a-Si-O-N (N/(N+O) = 0.76)
functional: r²SCAN+rVV10
remark: a learned potential made the glass
material density: 2.95 g/cm³